tetragonal NbPt₂ (space group I4/mmm) was studied in r2SCAN, where its net magnetic moment equals 0.00 μB/formula unit.
Within r2SCAN+rVV10, K2Sb2B2O7 (space group P-3m1) is found to have a total magnetic moment of 0.00 μB/formula unit.
Within r2SCAN, rhombohedral AuTi₅N₄ (space group R3̄m) is found to have a net magnetic moment per formula unit of 0.00 μB.
Nb10FeRe (space group I4/mmm) was studied in LDA, where its total magnetic moment equals 0.37 μB per formula unit.
orthorhombic ZrNF (space group Pmmn) was studied in r2SCAN, where its total magnetic moment equals 0.00 μB/formula unit.
tetragonal Sr₂CuGe₂O₇ (space group P4̄2₁m) was studied in SOGGA (remark: other calculations of this phase find no net moment), where its magnetic moment equals 1.00 μB per formula unit.
monoclinic TlSbS₂ (space group C2/c) was studied in r2SCAN+rVV10, where its magnetic moment per formula unit equals 0.00 μB.
Within r2SCAN+rVV10, rhombohedral Sr₂La₂As₃ (space group R3̄m) (remark: the magnetic order is undecided) is found to have a total spin moment of 0.97 μB/formula unit.
Within r2SCAN, orthorhombic KBaHgBi (space group Pbcm) is found to have a total magnetic moment of 0.00 μB/formula unit.
Within r2SCAN, orthorhombic La₃OS₃ (space group Pnma) is found to have a total spin moment per formula unit of 0.00 μB.
Within r2SCAN, Na3VO4·3H2O (space group R3) is found to have a net moment per formula unit of 0.00 μB.
Within r2SCAN, cubic CaMn₂Se₄ (space group Fd3̄m) (remark: another spin order may be lower) is found to have a total spin moment of 8.00 μB per formula unit.